r²SCAN+rVV10 gives C₁₂H₁₃CdI₂N₅ (#2) an electrons per atom (filled shells, Cd 4d) of 10, a band centre from the valence band top (filled shells, Cd 4d) of -7.37 eV, an electrons per atom (filled shells, C 2p) of 2.8, a band centre from the valence band top (filled shells, C 2p) of -5.37 eV, an electrons per atom (filled shells, N 2p) of 3.2 and a band centre from the valence band top (filled shells, N 2p) of -5.47 eV. r²SCAN+U predicts that CrO₈P₂Sr (#12) has an electrons per atom (filled shells, Cr 3d) of 3.9, a band centre from the valence band top (filled shells, Cr 3d) of -3.27 eV, an electrons per atom (filled shells, P 3p) of 1.0, a band centre from the valence band top (filled shells, P 3p) of -5.33 eV, an electrons per atom (filled shells, O 2p) of 5.0 and a band centre from the valence band top (filled shells, O 2p) of -3.17 eV.